| Crystal | Space group | Theory | Result |
|---|---|---|---|
| RhCo | R-3m | GGA-PBE | cell volume (hexagonal axes, Z = 3) 77.15 Å³ |
| cesium manganese bromide (CsMnBr3) | P6_3/mmc, No. 194 | r²SCAN | unit cell volume (Z = 2) 331.3 Å³ |
| scandium gold germanide (ScAuGe) | P6_3mc, No. 186 | HSE | volume of the conventional unit cell 111.6 Å³; number of atoms in the cell 6 |
| intermetallic Ag8Pb | I4/mmm, No. 139 | GFN1-xTB (tight binding) | volume of the conventional unit cell (18 atoms) 347.8 Å³; volume per atom 19.32 Å³ |
| intermetallic MgYPd | P6_3/mmc, No. 194 | MS1 | unit-cell volume (Z = 2) 130.1 Å³ |
| ScIn2B3N6 | P31m, No. 157 | GGA-PBEsol | unit cell volume (12 atoms) 120.3 Å³ |
| potassium lead oxide (KPbO3) | Pm-3m, No. 221 | r2SCAN+rVV10 | volume of the conventional unit cell 76.75 Å³; number of atoms in the cell 5 |
| Ni2PtAgCu4 | Pmm2 | r2SCAN+rVV10 | cell volume V (Z = 1) 98.11 Å³ |